InSb, temperature: 300; r²SCAN+rVV10; lattice thermal conductivity along c at 300 K by the Boltzmann equation in r2SCAN: 15.72 W/(m K) [measured: thermal conductivity 18 W/(m K) (1e+17 carriers per cm³, 273 K, n-type)]
beta-Si₃N₄ (space group P6₃/m), temperature: 300; r2SCAN; lattice thermal conductivity along c at 300 K by the Boltzmann equation in r2SCAN: 316.72 W/(m K) [measured: thermal conductivity 180 W/(m K) (β, along c, individual grain in sintered ceramic, thermoreflectance microscopy)]